intermetallic Ca₄Pt (P4/nbm) was studied in r2SCAN, where its unit-cell volume equals 336.3 Å³ and its number of formula units Z equals 2.

intermetallic RuCoPtNi (Pmm2) was studied in PET-OMat-S (machine-learned potential), where its unit-cell volume (4 atoms) equals 51.00 Å³.

intermetallic Y₄Co₁₉Ir (Immm) was studied in r2SCAN, where its unit-cell volume (Z = 2) equals 674.4 Å³.

Zn₃Mg₂S₃Te₂ (R3m) was studied in MACE-MPA-0 (machine-learned potential), where its unit-cell volume (hexagonal axes) equals 757.7 Å³ and its number of atoms in the cell equals 30.

Within r²SCAN+rVV10, scandium beryllium boride (Sc₃BeB₅) (R32) is found to have a unit-cell volume (hexagonal axes, 27 atoms) of 285.1 Å³.

Within PBEsol, radium fluoride (Fm3̄m) is found to have a unit-cell volume of 253.7 Å³ and a number of atoms in the cell of 12.

yttrium gallium hydride (YGaH₆) (R3̄m) was studied in vdW-DF2, where its unit-cell volume (hexagonal axes, Z = 3) equals 223.1 Å³ and its volume per atom equals 9.296 Å³.

Within r2SCAN, BiPa4Te3 (Im-3m) is found to have a unit-cell volume (16 atoms) of 448.2 Å³.

intermetallic WCo (Pmma) was studied in r2SCAN, where its unit-cell volume (4 atoms) equals 51.25 Å³ and its volume per atom equals 12.81 Å³.

molybdenum triselenide (Cmcm) was studied in LDA, where its unit-cell volume (16 atoms) equals 372.1 Å³.

Within r2SCAN, cesium metaborate (Cmc2₁) is found to have a unit-cell volume of 295.8 Å³ and a number of atoms in the cell of 16.

LaRuC2 (P41) was studied in PET-OMat-S (machine-learned potential), where its unit-cell volume (Z = 4) equals 242.5 Å³.

Within r²SCAN+U+rVV10, calcium nickel oxide (Ca₂Ni₃O₈) (P4₃32) is found to have a unit-cell volume of 574.6 Å³ and a number of atoms in the cell of 52.

Within LDA, hafnium silicon telluride (P4/nmm) is found to have a unit-cell volume (Z = 2) of 121.8 Å³.

Mg₇Si₄O₁₆H₂ (C2) was studied in LAK, where its unit-cell volume (58 atoms) equals 540.6 Å³.

Al₄In₃P₄Sb₃ (R3m) was studied in PET-OMat-S (machine-learned potential), where its unit-cell volume (hexagonal axes, 42 atoms) equals 1121 Å³ and its volume per atom equals 26.69 Å³.

ζ-niobium pentoxide was studied in LAK, where its unit-cell volume equals 353.0 Å³ and its number of formula units Z equals 4.

rutile tungsten dioxide was studied in LDA, where its unit-cell volume (Z = 2) equals 64.84 Å³.

AlSb₂Se₂Br₄ (P1̄) was studied in r²SCAN+rVV10, where its unit-cell volume (Z = 8) equals 2256 Å³.

GaAlAs2 (P-3m1) was studied in GFN1-xTB (tight binding) (remark: doubtful: it relaxed to a cell whose proportions differ from the given one's by over 8%), where its unit-cell volume equals 73.16 Å³ and its number of atoms in the cell equals 4.

Within r2SCAN, intermetallic Nb₈Co (I4/mmm) is found to have a unit-cell volume (18 atoms) of 307.4 Å³ and a volume per atom of 17.08 Å³.

Within EAM (force field), purple plague (AuAl₂) is found to have a unit-cell volume (Z = 4) of 238.5 Å³ and a volume per atom of 19.87 Å³.

yttrium platinum silicide (Y₄Pt₃Si) (Pmm2) was studied in r2SCAN, where its unit-cell volume equals 178.3 Å³ and its number of formula units Z equals 1.

Within rVV10, silver gold bromide (AgAuBr₄) (C2/c) is found to have a unit-cell volume (Z = 4) of 674.1 Å³.